First-principles data

| Compound | Theory | Remark | n-SBH [eV] | p-SBH [eV] |
|---|---|---|---|---|
| Fm-3m Au(111) on P2/c InNbO4(110), fit 2 | r2SCAN+rVV10 with HSE06 band edges | this method failed a lab check: a barrier's change between two metals on one substrate | 2.07 | 2.80 |